DFT results

compound	symmetry	method	saturation magnetization [T]	spin polarization ratio at the Fermi level [%]
HfTiFe	Imma	r²SCAN	0.056	34
A15 Ti3Pd	-	r²SCAN	0.093	-1